DFT results

Compound  Symmetry  Case  Functional  Remark  Result
silver mercury aluminum sulfide AgHg2AlS4  #121  (100) surface, 2 S termination above AgHg2Al, from the bulk band edges  DFT-HSE06  -  conduction band minimum below the vacuum level 5.54 eV
intermetallic Ta2NiRuSn2  #122  -  DFT-r2SCAN  -  effective mass of holes in the a–b plane 0.62 m_0; hole eff. mass (c direction) 0.70 m_0
Pm-3m VIr3(111) on Cmc21 Al4CO4(110)  -  -  r2SCAN+rVV10  -  shortest film–substrate distance 1.81 Å; interface dipole barrier 0.28 eV
intermetallic TiV2Ir  #40  -  DFT-r2SCAN  -  average Bader volume per Ti atom 9.8 Å³; average Bader volume per V atom 11.3 Å³; average Bader volume per Ir atom 24.1 Å³
CoMn2Fe3(PO4)6  P1  -  r2SCAN+U  -  opposite-spin valence band edge below the VBM 0.01 eV; spin splitting between the conduction band edges 0.04 eV
intermetallic Ti5VNiPd  #25  (100)-plane biaxial strain: +4.5%, cell clamped out of plane  DFT-r2SCAN  -  avg. NN distance rNN 2.565 Å; smallest first-neighbour distance of titanium 2.455 Å; longest Ti–X distance (X = first-shell neighbor) 3.178 Å
sodium lithium thallium antimonide NaLiTlSb  #129  -  DFT-HSE06  -  calculated min. direct gap 0.89 eV
intermetallic La2Ag5Zn3  #72  -  DFT-r2SCAN  -  resistivity × MFP, worst axis 24.8 ×10⁻¹⁶ Ω m²
film of RuAl on 4H-SiC (0001)  -  -  DFT-r2SCAN  -  specific interface energy γi 1.88 J/m2
intermetallic Mg2TiFeRh4  #123  -  r2SCAN + spin-orbit coupling  -  local orbital moment on Ti for spin quantisation along the c axis -0.004 Bohr magnetons; mL(Ti) with spins along the a direction -0.006 Bohr magnetons
barium manganese plutonium oxide Ba4MnPu3O12  #42  -  DFT-r2SCAN  -  volume 15.9 Å³/atom
barium silver gallium germanide Ba2Ag3GaGe4  #115  -  DFT-r2SCAN  -  plasma frequency 4.11 eV; rms band velocity at the Fermi level 6.19 ×10⁵ m/s; electrical resistivity times electron MFP 19.3 ×10⁻¹⁶ Ω m²; min. plasma freq. 2.44 eV; largest intraband plasma frequency 4.73 eV; product of resistivity and electron mean free path along the most favourable axis 15.1 ×10⁻¹⁶ Ω m²
strontium nickel copper silicide Sr2Ni3CuSi2  #156  -  DFT-r2SCAN  -  energy below which phonons contribute half of the electrical resistivity at 77 K 16 meV
hafnia  #137  oxygen 1s core state, reference: IrO2, in space group 136  DFT-r2SCAN  -  EB measured from E_VBM 527.81 eV; core-electron binding energy shift (ΔCEBE) -2.19 eV; initial-state contribution to the core-level shift -3.85 eV; final-state part of the XPS binding energy shift 1.66 eV
intermetallic Y3NbAl8  #160  -  DFT-r2SCAN  -  Y-4d N(EF) per eV per Y atom 0.65; Nb-4d N(EF) per eV per Nb atom 1.24; Al-3p N(EF) per eV per Al atom 0.12
Sc3SnS6  R-3  at 300 K  DFT-r2SCAN  -  lattice thermal conductivity along the a axis 3.6 W/(m K); lattice thermal conductivity along [010] 3.6 W/(m K); c-axis phonon thermal conductivity kph 3.6 W/(m K)
La2Rh6GeB  #59  -  DFT-r2SCAN  -  400–700 nm absorption cross section per volume of a sphere in water in the small-particle limit 14 μm²/μm³; 700–1350 nm absorption cross section per volume of a sphere in water in the small-particle limit 3.8 μm²/μm³
intermetallic CePt2In7  #139  -  DFT-r2SCAN  -  formation energy relative to the convex hull 0.0 meV/atom; cohesive energy Ec 3.82 eV atom⁻¹; volumetric mass density 9.47 g/cc; formation enthalpy with spin-orbit coupling -0.596 eV atom⁻¹; N(EF) including spin-orbit coupling 0.40 per eV per atom
barium hafnium fluoride Ba3HfF10  #63  substitutional potassium on the barium site, 4c site at fractional coordinates (0, 0.11, 0.25), growth optimized for forming this defect  r2SCAN with HSE06 band edges  further charges may be stable  E_form (EF at midgap) -1.65 eV
Ba2Bi2O2Se3  C2/m  electrons  r2SCAN + spin-orbit coupling  The undoped crystal's own electrons and holes change the coefficient by 10 μV/K or more up to 10¹⁸ per cm³ at 900 K, and the second set's often at heavier doping and lower temperature too. Those values hang on the gap, and on giving electrons and holes the same relaxation time. r2SCAN usually makes a gap too narrow. HSE06 gives these bands a gap of 1.42 eV  thermopower S with 1e+18 carriers/cm³ at 300 K -571 uV/K; thermopower S with 1e+19 carriers/cm³ at 300 K -373 uV/K; thermopower S with 1e+20 carriers/cm³ at 300 K -179 uV/K; thermopower S with 1e+21 carriers/cm³ at 300 K -24 uV/K
magnesium aluminum chromium sulfide MgAlCrS4  #62  -  r2SCAN+rVV10  -  shear modulus μ 39 GPa; Young modulus 100 GPa
C24H22ClNO3  #1  -  DFT-HSE06  -  calculated electronic band gap 3.57 eV
intermetallic SrCaMg2Cu4  #123  SL with (m, n) = (1, 1)  PET-OMat-S (machine-learned potential)  -  B0 46 GPa
intermetallic VPdPt2  #123  -  DFT-r2SCAN  -  L* 86; a* (CIELAB colour) -4; color parameter b* -1; CIELAB chroma 5